DFT results

According to DFT-r2SCAN, Ag2Al2TeS3 (C2) has a hydrogenic donor ionization energy ED of 47.6 meV, a donor Bohr radius of 18.0 Å and a static dielectric constant for point-charge screening of 8.4.